Simulation summary

r2SCAN meta-GGA gives TbNiZn (P-62m) a ħω_p (intraband, unscreened) of 3.86 eV, an unscreened plasma energy (minimum over polarisation directions) of 3.29 eV, an energy of the lowest-lying plasmon of 14.33 eV, a plasmonic quality factor −ε1/ε2 at 633 nm of 0.20, an αs (opaque sample) of 36 % and a light transmittance τv of a 10 nm layer of 25 %. r2SCAN meta-GGA gives NiCu3 (Pnma) an average volume per atom of 11.1 A^3/atom. r²SCAN+rVV10 shifted to the HSE06 gap predicts that orthorhombic SnGeSe₂ (Pmc2₁, orthorhombic) has a theoretical E_onset − Eg of 0.39 eV, a direct-transition absorption onset at α = 10 × 10⁴ cm⁻¹ of 2.01 eV, a coefficient of direct absorption for 589 nm light of 23 per μm and an ideal PCE at 0.5 μm absorber thickness (direct transitions only) of 21.2 %. r²SCAN+U gives tetragonal FePaGe₂O₈ (I4̄m2, tetragonal) a Ge 4s PDOS per atom integrated over occupied states of 0.6, an occupied Ge 4s band centre relative to the VBM of -6.89 eV, a Ge 4p PDOS per atom integrated over occupied states of 0.9, an occupied Ge 4p band centre relative to the VBM of -3.78 eV, an O 2p PDOS per atom integrated over occupied states of 4.9 and an occupied O 2p band centre relative to the VBM of -2.15 eV. r²SCAN+U+rVV10 shifted to the HSE06 gap gives AgFe2Br6Cl2 (P-1) a 589 nm refractive index along an indicatrix axis inclined at 25° to a of 2.04, a n (λ = 589 nm, E at 15° to b) of 2.17 and a principal index of refraction at λ = 589 nm with vibration direction 29° from c of 2.32. r2SCAN meta-GGA gives Pd6GaAs (P4/mmm) a resistivity × MFP, worst axis of 39.1 ×10⁻¹⁶ Ω m². When LiNbO3 (R3c) is measured, the electronic permittivity is 4.5 (single crystal, at 1060 nm, square of refractive index at 1.06 um). r²SCAN with independent particles and G0W0's gap predicts that ferroelectric LiNbO3 (R3c) (on the r2SCAN structure) has an electronic dielectric constant of 4.56. r2SCAN meta-GGA gives orthorhombic BaCa₂Pt₂ (Cmc2₁, orthorhombic) an elastic tensor component C44 of 20.9 GPa, an elastic tensor component C55 of 18.3 GPa and an elastic tensor component C66 of 21.5 GPa. r²SCAN+SOC gives monoclinic Li₂BaGeSeS₃ (Cm, monoclinic) a SOC-induced valence-band spin splitting of 0.00 meV, a valence-band spin-splitting constant of 0.13 eV Å and a spin splitting of the conduction band of 0.00 meV. r²SCAN+rVV10 gives C4H4N4O2Zn (P21/c) a mean atoms-in-molecules (AIM) charge on Zn of 1.33 e, a mean atoms-in-molecules (AIM) charge on C of 0.70 e, a mean atoms-in-molecules (AIM) charge on O of -1.26 e, a mean atoms-in-molecules (AIM) charge on N of -0.47 e and a mean atoms-in-molecules (AIM) charge on H of 0.08 e. HSE06 hybrid DFT predicts that triclinic AgBr₂ (P1̄, triclinic) has a theoretical direct gap Eg^dir of 0.43 eV. HSE06+SOC predicts that n-type conduction in monoclinic Ba₂Pd(PO₄)₂ (C2/m, monoclinic) has a maximum PF/τ at room temperature of 19 ×10¹⁰ W/(m K² s), a maximum PF/τ at 600 K of 26 ×10¹⁰ W/(m K² s) and a maximum PF/τ at 900 K of 30 ×10¹⁰ W/(m K² s). r2SCAN meta-GGA predicts that a (100)-oriented orthorhombic LaAsS₃ surface (Pna2₁, orthorhombic) (terminated by S over S) has a vertical relaxation of surface sulfur (negative towards the centre of the slab) of 0.10 Å. r²SCAN+rVV10 gives RbYHf2O6 (P21/m) an average volume per atom of 13.2 A^3/atom. r2SCAN meta-GGA gives tetragonal LaPdGeSi₂ (I4mm, tetragonal) a mean imaginary part of the interband dielectric function from 800 to 2500 nm of 32. r2SCAN meta-GGA gives tetragonal Sr₂PdPt₃Si₄ (P4̄m2, tetragonal) a real relative permittivity (n² − k²) at 633 nm of -9.9 and a dielectric loss factor ε″ at 633 nm wavelength of 13.